Calculated properties

DFT (r2SCAN) predicts that ZrSc2O in #65 has a plasma energy ħω_p of 2.51 eV, an rms electron group velocity at EF of 2.34 ×10⁵ m/s, a resistivity–mean free path product (ρλ) of 19.5 ×10⁻¹⁶ Ω m², a plasma frequency along the direction where it is lowest of 1.67 eV, a largest principal value of ωp of 3.09 eV and a ρλ along the most favorable axis of 13.0 ×10⁻¹⁶ Ω m². DFT (r2SCAN) predicts that FeMn3 in #123 has a plasma energy ħω_p of 3.34 eV, an rms electron group velocity at EF of 3.60 ×10⁵ m/s, a resistivity–mean free path product (ρλ) of 17.0 ×10⁻¹⁶ Ω m², a plasma frequency along the direction where it is lowest of 3.09 eV, a largest principal value of ωp of 3.79 eV and a ρλ along the most favorable axis of 13.1 ×10⁻¹⁶ Ω m². DFT (r2SCAN) gives Sn2In3Ca in #65 a plasma energy ħω_p of 6.04 eV, an rms electron group velocity at EF of 8.31 ×10⁵ m/s, a resistivity–mean free path product (ρλ) of 11.9 ×10⁻¹⁶ Ω m², a plasma frequency along the direction where it is lowest of 5.76 eV, a largest principal value of ωp of 6.42 eV and a ρλ along the most favorable axis of 10.8 ×10⁻¹⁶ Ω m². DFT (r2SCAN) gives HoWC2 in Pnma a plasma energy ħω_p of 3.30 eV, an rms electron group velocity at EF of 4.44 ×10⁵ m/s, a resistivity–mean free path product (ρλ) of 21.6 ×10⁻¹⁶ Ω m², a plasma frequency along the direction where it is lowest of 2.54 eV, a largest principal value of ωp of 3.86 eV and a ρλ along the most favorable axis of 16.9 ×10⁻¹⁶ Ω m². DFT (r2SCAN) predicts that Zn4NiBa in #71 has a plasma energy ħω_p of 2.99 eV, an rms electron group velocity at EF of 4.07 ×10⁵ m/s, a resistivity–mean free path product (ρλ) of 25.1 ×10⁻¹⁶ Ω m², a plasma frequency along the direction where it is lowest of 2.43 eV, a largest principal value of ωp of 3.30 eV and a ρλ along the most favorable axis of 21.5 ×10⁻¹⁶ Ω m². DFT (r2SCAN) predicts that SnAu10Sr in #47 has a plasma energy ħω_p of 4.68 eV, an rms electron group velocity at EF of 6.92 ×10⁵ m/s, a resistivity–mean free path product (ρλ) of 16.5 ×10⁻¹⁶ Ω m², a plasma frequency along the direction where it is lowest of 4.19 eV, a largest principal value of ωp of 5.32 eV and a ρλ along the most favorable axis of 13.8 ×10⁻¹⁶ Ω m². DFT (r2SCAN) gives TlPt4Sr in #216 a plasma energy ħω_p of 3.80 eV, an rms electron group velocity at EF of 6.05 ×10⁵ m/s and a resistivity–mean free path product (ρλ) of 21.0 ×10⁻¹⁶ Ω m². DFT (r2SCAN) predicts that Sn3Ga2Sr3 in #63 has a plasma energy ħω_p of 1.94 eV, an rms electron group velocity at EF of 3.85 ×10⁵ m/s, a resistivity–mean free path product (ρλ) of 53.9 ×10⁻¹⁶ Ω m², a plasma frequency along the direction where it is lowest of 1.48 eV, a largest principal value of ωp of 2.14 eV and a ρλ along the most favorable axis of 45.0 ×10⁻¹⁶ Ω m².